Simulation summary

| Formula | Space group | Functional | Result |
|---|---|---|---|
| BiSe$_2$ (bismuth selenide) | No. 12 | r²SCAN+rVV10 | averaged Bi self-IFC 95 N/m; averaged Se self-IFC 95 N/m |
| CaNi(CO3)2 | R-3 | r²SCAN+U | averaged Ca self-IFC 127 N/m; averaged Ni self-IFC 191 N/m; averaged C self-IFC 899 N/m; averaged O self-IFC 405 N/m |
| ZnPtTeO$_6$ | No. 163 | r²SCAN | averaged Zn self-IFC 85 N/m; averaged Pt self-IFC 755 N/m; averaged Te self-IFC 676 N/m; averaged O self-IFC 251 N/m |
| BaSe$_3$ (barium selenide) | No. 113 | r²SCAN+rVV10 | averaged Ba self-IFC 57 N/m; averaged Se self-IFC 100 N/m |
| ZrO2 | Pnma | r²SCAN | averaged Zr self-IFC 368 N/m; averaged O self-IFC 219 N/m |
| IrS$_4$ (iridium sulfide) | No. 14 | r²SCAN+rVV10 | averaged Ir self-IFC 279 N/m; averaged S self-IFC 179 N/m |
| Ho$_2$SiO$_4$Se | No. 57 | r²SCAN | averaged Ho self-IFC 186 N/m; averaged Si self-IFC 729 N/m; averaged O self-IFC 285 N/m; averaged Se self-IFC 108 N/m |
| Ca$_2$MgBiN (calcium magnesium bismuth nitride) | No. 123 | r²SCAN | averaged Ca self-IFC 96 N/m; averaged Mg self-IFC 77 N/m; averaged Bi self-IFC 83 N/m; averaged N self-IFC 117 N/m |